We ran HSE06 hybrid DFT on Ba2BiPt4Sn3 [P-4m2] and found that its unit cell volume (10 atoms) is 247.1 Å³.